{"compound": "La2Ir3AgGa4", "space_group": "#115", "method": "DFT-r2SCAN", "density of electronic states at ε_F [per eV per atom]": 0.80}